compound & theory & result \\
\hline
orthorhombic RuB2 (001) on top of monoclinic ZrO2 (110) & r2SCAN+rVV10 & d_min (film–substrate) 2.05 angstrom; interface dipole -0.13 eV \\
trigonal GeO2 (10-11) on top of orthorhombic SrV2O6 (001) & r2SCAN+rVV10 & d_min (film–substrate) 1.77 angstrom \\
Fm-3m TiN(100) on Fm-3m CaF2(110) & r2SCAN+rVV10 & d_min (film–substrate) 2.12 angstrom; interface dipole 1.36 eV \\
rock-salt InTe (100) on top of rhombohedral GaF3 (11-20) & r2SCAN+rVV10 & d_min (film–substrate) 2.27 angstrom; interface dipole -1.98 eV \\
rhombohedral Sb (0001) on top of orthorhombic Sn2S3 (001) & r2SCAN+rVV10 & d_min (film–substrate) 3.41 angstrom; interface dipole -0.24 eV \\
tetragonal MgSiAs2 (001) on top of tetragonal ZnSnP2 (100), coincidence cell 3 & r2SCAN+rVV10 & closest approach of atoms across the junction 2.25 angstrom \\
tetragonal CdSnP2 (100) on top of cubic CuI (100), coincidence cell 2 & r2SCAN+rVV10 & closest approach of atoms across the junction 2.20 angstrom \\
Cmcm Y3Ge4(001) on Pnma Sr2Si(001) & r2SCAN+rVV10 & d_min (film–substrate) 2.36 angstrom; interface dipole 1.99 eV \\
fcc Pd (110) on top of α-NdB3O6 (10-1) & r2SCAN+rVV10 & d_min (film–substrate) 2.21 angstrom; interface dipole 0.71 eV \\
tetragonal CuInS2 (110) on top of tetragonal CdZnTe2 (100) [zincblende (110)] & r2SCAN+rVV10 & d_min (film–substrate) 2.64 angstrom \\
fcc Ag (111) on top of zinc-blende AlSb (110) & r2SCAN+rVV10 & d_min (film–substrate) 2.54 angstrom; interface dipole -0.0650 eV \\
orthorhombic V3B4 (112) on top of trigonal CaMg2Bi2 (0001) & r2SCAN+rVV10 & d_min (film–substrate) 2.24 angstrom \\
pyrite-type PdSb2 (100) on top of olivine-type Ca2GeO4 (101) & r2SCAN+rVV10 & d_min (film–substrate) 2.05 angstrom; interface dipole 1.85 eV \\
cubic ZnAl2O4 (111) on top of hexagonal MoSe2 (0001) & r2SCAN+rVV10 & d_min (film–substrate) 2.38 angstrom \\
tetragonal CuAl2 (101) on top of hexagonal ZnS (10-10) [4H polytype] & r2SCAN+rVV10 & d_min (film–substrate) 2.32 angstrom; interface dipole -0.24 eV \\
bcc Li (100) on top of tetragonal NbAs (001), coincidence cell 2 & r2SCAN+rVV10 & d_min (film–substrate) 2.48 angstrom \\
cubic RuAl (110) on top of orthorhombic AlO2H (100) & r2SCAN+rVV10 & d_min (film–substrate) 2.31 angstrom; interface dipole 1.81 eV \\
P-3m1 Ta2C(01-11) on Fm-3m MgO(100) & r2SCAN+rVV10 & d_min (film–substrate) 2.16 angstrom; interface dipole 1.89 eV \\
rhombohedral PrAlO3 (01-12) on top of orthorhombic Ta3N5 (110) & r2SCAN+rVV10 & d_min (film–substrate) 1.95 angstrom \\
tetragonal MoSi2 (101) on top of cubic La2Hf2O7 (110) & r2SCAN+rVV10 & d_min (film–substrate) 1.68 angstrom; interface dipole 1.93 eV \\
marcasite-type NiSb2 (010) on top of trigonal Mg3Nb6O11 (11-20) & r2SCAN+rVV10 & d_min (film–substrate) 2.64 angstrom; interface dipole 1.49 eV \\
tetragonal Sn (110) on top of cubic Ge (100) & r2SCAN+rVV10 & d_min (film–substrate) 2.62 angstrom \\
Im-3m Nb(100) on C2/c BiVO4(010) & r2SCAN+rVV10 & d_min (film–substrate) 2.01 angstrom; interface dipole -1.66 eV \\
Fm-3m Pt(111) on I41/amd CaCrO4(100) & r2SCAN+rVV10 & d_min (film–substrate) 2.07 angstrom; interface dipole 0.334 eV \\
δ-NbN (100) on top of orthorhombic CaSc2O4 (001) & r2SCAN+rVV10 & d_min (film–substrate) 2.14 angstrom; interface dipole 0.682 eV \\
cubic C (111) on top of hexagonal BN (0001) & r2SCAN+rVV10 & d_min (film–substrate) 1.92 angstrom \\
δ-Ni2Si (100) on top of orthorhombic LiB3O5 (100) & r2SCAN+rVV10 & d_min (film–substrate) 1.98 angstrom; interface dipole 0.30 eV \\
Fm-3m Rh(110) on Pmc21 AlInN2(100) [wurtzite (11-20)] & r2SCAN+rVV10 & d_min (film–substrate) 1.89 angstrom; interface dipole 0.473 eV \\
CsCl-type TbZn (100) on top of monoclinic Al2O3 (100) & r2SCAN+rVV10 & d_min (film–substrate) 2.45 angstrom; interface dipole 0.66 eV \\
I4/mmm In(101) on F-43m ZnSe(110) & r2SCAN+rVV10 & d_min (film–substrate) 2.66 angstrom; interface dipole -0.812 eV \\
hexagonal NbSi2 (10-10) on top of orthorhombic Na2S5 (110) & r2SCAN+rVV10 & d_min (film–substrate) 2.14 angstrom; interface dipole -0.0890 eV \\
cubic SrPd2 (110) on top of tetragonal AlGaAs2 (112) [zincblende (110)] & r2SCAN+rVV10 & d_min (film–substrate) 2.38 angstrom; interface dipole -1.02 eV \\